{"compound": "bismuth nickelate", "space_group": "P2_1/m, monoclinic", "system": "V_O (q = 0), 2e site (0.85, 0.25, 0.03), under O-rich conditions", "method": "r²SCAN+U", "ΔM_tot [μ_B]": 0.0}
{"compound": "Cr3Ir", "space_group": "Pm-3n", "system": "neutral Ir vacancy, Ir-rich", "method": "r²SCAN", "ΔM_tot [μ_B]": 0.0}